Calculated properties

formula	space group	system	functional	remark	defect formation energy of the +4 charge state for E_F at the valence band edge [eV]	defect formation energy of the +3 charge state for E_F at the valence band edge [eV]	defect formation energy of the +2 charge state for E_F at the valence band edge [eV]
NaBa4Sb3O12	Im-3m	antimony antisite on the sodium site (SbNa), in the growth that favours it most	r²SCAN with HSE06 band edges	further charges may be stable	-8.61	-6.76	-5.14